1. FeGa2(PO4)3 (C2), at 300 K: r2SCAN+U phonon frequency below which 50% of the heat is carried for a grain size of 100 nm 54 cm-1